r2SCAN meta-GGA gives La2Au3Al4Si2 [Cmmm] an elastic constant (C44) of 64.3 GPa, an elastic constant (C55) of 47.2 GPa and an elastic constant (C66) of 62.8 GPa. r2SCAN meta-GGA gives Zn4PtCa2Ge3 [P-4m2] a unscreened plasma energy of free electrons of 4.49 eV, a least unscreened plasma energy over polarisations of 2.76 eV, a lowest plasmon of 14.01 eV, a sunlight absorbed by an opaque piece of 45 %, a daylight through a 10 nm film of 24 % and a width of hyperbolic range of 0.00 eV. r2SCAN meta-GGA gives a random mixed crystal of Al0.254Ni0.746 [Fm-3m] a mean sizes of spin moments in atomic spheres (Ni) of 0.36 μB. r2SCAN+rVV10 gives ScTe [P4/nmm] a states at the Fermi level of 0.61 per eV per atom. PET-OMAD-S (machine-learned potential) gives Tl2ZnSe4 [I-4] (remark: without LO-TO splitting) a highest zone-center phonon frequency of 210 cm-1. r2SCAN shifted to the HSE06 gap gives RhAcTeO6 [P312] a refractive index at 589 nm (across c) of 2.12 and a refractive index at 589 nm (along c) of 1.98. r2SCAN meta-GGA gives AlCuFrF6 [Imma] a field gradient Vzz (Fr) of 9.77 ×10²¹ V/m², a field gradient's asymmetry (Fr) of 0.01, a field gradient Vzz (Cu) of 28.7 ×10²¹ V/m², a field gradient's asymmetry (Cu) of 0.01, a quadrupole coupling size (Cu) of 153 MHz and a highest NQR line (Cu) of 76.4 MHz. r2SCAN with HSE06 band edges predicts that antisite Ge on the Sn sublattice (Ge(Sn)) in Sn3GeO8 [Immm] (defect at 4f (0.25, 0.5, 0), synthesis conditions under which it forms most readily) has a formation energy with Fermi level at valence band top (charge +2) of -0.13 eV, a formation energy with Fermi level at valence band top (charge +1) of -0.35 eV and a formation energy with Fermi level at valence band top (charge 0) of 0.16 eV. HSE06 hybrid DFT predicts that Sn replacing Y (Sn(Y)) in melt-quenched amorphous Y40O60 (average over sites) (remark: this method failed its lab check; a learned potential made the glass) has a transition level above valence band (+1/0) of 3.67 eV, a transition level below conduction band (+1/0) of 1.49 eV, a transition level above valence band (0/-1) of 2.60 eV, a transition level below conduction band (0/-1) of 2.56 eV, a transition level above valence band (+1/-1) of 3.13 eV and a transition level below conduction band (+1/-1) of 2.02 eV. r2SCAN meta-GGA predicts that MoZnN2 [P63mc] (+3% biaxial strain parallel to (10-10), zero out-of-plane strain) has a lowest optical phonon at the zone centre (negative if imaginary) of 55.31 cm⁻¹. r2SCAN+rVV10 gives C6H10Ag2I2N2S2 [P-1] a bulk modulus of 15 GPa. HSE06 hybrid DFT predicts that TaCsS4 [Cm] has a volume of 40 Å³/atom. r2SCAN meta-GGA predicts that SnCoFeZr [F-43m] has an absorption of a small sphere in water (400 to 700 nm) of 9.9 μm²/μm³ and an absorption of a small sphere in water (700 to 1350 nm) of 6.1 μm²/μm³. r2SCAN+rVV10 predicts that GaCuGeP3 [C2] has a volume of 19 Å³/atom. DD-RSH-CAM gives N on S's site in CuAlGeS4 [I-4] a transition level above valence band (0/-1) of 2.25 eV and a transition level below conduction band (0/-1) of 1.42 eV. r2SCAN meta-GGA gives Sn3Rh4Ca2Ge [P-4m2] a reflectance (450 nm) of 48 %, a reflectance (550 nm) of 54 %, a reflectance (633 nm) of 63 % and a reflectance (650 nm) of 65 %.